Computed values

1. AgSn2TeS3 (space group R-3m): HSE06 + SOC intrinsic electron or hole concentration at room temperature 2.1e+15 per cm³, intrinsic electron or hole concentration at 600 K 1e+18 per cm³, intrinsic electron or hole concentration at 900 K 1e+19 per cm³
2. Cu2CdGeS4 (space group I-42m): r2SCAN + SOC (remark: The undoped crystal's own electrons and holes change the coefficient by 10 μV/K or more up to 10¹⁹ per cm³ at 900 K, and the second set's often at heavier doping and lower temperature too. Those values hang on the gap, and on giving electrons and holes the same relaxation time. r2SCAN usually makes a gap too narrow. HSE06 gives these bands a gap of 1.60 eV) intrinsic electron or hole concentration at 600 K 2.4e+16 per cm³, intrinsic electron or hole concentration at 900 K 5.7e+17 per cm³
3. Ba2Ag2AsP (space group P-6m2): r2SCAN + SOC (remark: The undoped crystal's own electrons and holes change the coefficient by 10 μV/K or more up to 10¹⁸ per cm³ at 600 K and up to 10¹⁹ at 900 K, and the second set's often at heavier doping and lower temperature too. Those values hang on the gap, and on giving electrons and holes the same relaxation time. r2SCAN usually makes a gap too narrow. HSE06 gives these bands a gap of 0.74 eV) intrinsic electron or hole concentration at room temperature 2.2e+15 per cm³, intrinsic electron or hole concentration at 600 K 6.3e+17 per cm³, intrinsic electron or hole concentration at 900 K 6e+18 per cm³
4. CuCd2GaTe4 (space group I-42m): HSE06 + SOC intrinsic electron or hole concentration at 600 K 2.4e+14 per cm³, intrinsic electron or hole concentration at 900 K 2e+16 per cm³
5. Ba3CaGe2 (space group Ibam): r2SCAN + SOC (remark: The undoped crystal's own electrons and holes change the coefficient by 10 μV/K or more up to 10¹⁸ per cm³ at 300 K, up to 10¹⁹ at 600 K and up to 10²⁰ at 900 K, and the second set's often at heavier doping and lower temperature too. Those values, of which some even have their sign reversed, hang on the gap, and on giving electrons and holes the same relaxation time. r2SCAN usually makes a gap too narrow. HSE06 gives these bands a gap of 0.33 eV) intrinsic electron or hole concentration at room temperature 2.4e+17 per cm³, intrinsic electron or hole concentration at 600 K 4.3e+18 per cm³, intrinsic electron or hole concentration at 900 K 1.8e+19 per cm³
6. BaYAuSe3 (space group Cmcm): r2SCAN + SOC intrinsic electron or hole concentration at 900 K 9.4e+15 per cm³
7. MgAl2Si2 (space group P-3m1): r2SCAN + SOC (remark: The undoped crystal's own electrons and holes change the coefficient by 10 μV/K or more up to 10²¹ per cm³ at 300 K, up to 10²¹ at 600 K and up to 10²¹ at 900 K, and the second set's often at heavier doping and lower temperature too. Those values, of which some even have their sign reversed, hang on the overlap, and on giving electrons and holes the same relaxation time. r2SCAN can close a real gap. HSE06 gives these bands no gap) intrinsic electron or hole concentration at room temperature 4.2e+20 per cm³, intrinsic electron or hole concentration at 600 K 4.6e+20 per cm³, intrinsic electron or hole concentration at 900 K 5.2e+20 per cm³
8. Hg3Se2S (space group Cc): r2SCAN + SOC (remark: The undoped crystal's own electrons and holes change the coefficient by 10 μV/K or more up to 10¹⁹ per cm³ at 300 K, up to 10²⁰ at 600 K and up to 10²⁰ at 900 K, and the second set's often at heavier doping and lower temperature too. Those values, of which some even have their sign reversed, hang on the gap, and on giving electrons and holes the same relaxation time. r2SCAN can close a real gap. HSE06 gives these bands no gap) intrinsic electron or hole concentration at room temperature 3e+18 per cm³, intrinsic electron or hole concentration at 600 K 9.5e+18 per cm³, intrinsic electron or hole concentration at 900 K 2e+19 per cm³
9. Mg3Ta6O11 (space group P-3m1): HSE06 + SOC intrinsic electron or hole concentration at 600 K 3.2e+15 per cm³, intrinsic electron or hole concentration at 900 K 2.8e+17 per cm³
10. AgCuAl2O4 (space group P-6m2): r2SCAN + SOC (remark: The undoped crystal's own electrons and holes change the coefficient by 10 μV/K or more up to 10¹⁸ per cm³ at 900 K, and the second set's often at heavier doping and lower temperature too. Those values hang on the gap, and on giving electrons and holes the same relaxation time. r2SCAN usually makes a gap too narrow. HSE06 gives these bands a gap of 2.34 eV) intrinsic electron or hole concentration at 900 K 2.1e+17 per cm³
11. Sr4AsNTe (space group Cmcm): HSE06 + SOC intrinsic electron or hole concentration at 600 K 5.3e+14 per cm³, intrinsic electron or hole concentration at 900 K 4.3e+16 per cm³
12. As2SeS2 (space group P2_1/c): r2SCAN + SOC (remark: The undoped crystal's own electrons and holes change the coefficient by 10 μV/K or more up to 10¹⁸ per cm³ at 900 K, and the second set's often at heavier doping and lower temperature too. Those values hang on the gap, and on giving electrons and holes the same relaxation time. r2SCAN usually makes a gap too narrow. HSE06 gives these bands a gap of 1.80 eV) intrinsic electron or hole concentration at 600 K 4e+14 per cm³, intrinsic electron or hole concentration at 900 K 5.4e+16 per cm³
13. Ag4TeO5 (space group I4/m): HSE06 + SOC intrinsic electron or hole concentration at 600 K 4.4e+16 per cm³, intrinsic electron or hole concentration at 900 K 1.4e+18 per cm³
14. Li2TaO3 (space group C2/m): HSE06 + SOC intrinsic electron or hole concentration at 900 K 5.1e+16 per cm³
15. tr6-CaSi2: r2SCAN + SOC (remark: The undoped crystal's own electrons and holes change the coefficient by 10 μV/K or more up to 10²¹ per cm³ at 300 K, up to 10²¹ at 600 K and up to 10²¹ at 900 K, and the second set's often at heavier doping and lower temperature too. Those values, of which some even have their sign reversed, hang on the overlap, and on giving electrons and holes the same relaxation time. r2SCAN can close a real gap. HSE06 gives these bands no gap) intrinsic electron or hole concentration at room temperature 1e+21 per cm³, intrinsic electron or hole concentration at 600 K 1e+21 per cm³, intrinsic electron or hole concentration at 900 K 1.1e+21 per cm³
16. Tl2HgGeTe4 (space group I-42m): r2SCAN + SOC (remark: The undoped crystal's own electrons and holes change the coefficient by 10 μV/K or more up to 10¹⁹ per cm³ at 300 K, up to 10²⁰ at 600 K and up to 10²⁰ at 900 K, and the second set's often at heavier doping and lower temperature too. Those values, of which some even have their sign reversed, hang on the gap, and on giving electrons and holes the same relaxation time. r2SCAN usually makes a gap too narrow. HSE06 gives these bands a gap of 0.32 eV) intrinsic electron or hole concentration at room temperature 1.1e+18 per cm³, intrinsic electron or hole concentration at 600 K 8.8e+18 per cm³, intrinsic electron or hole concentration at 900 K 2.7e+19 per cm³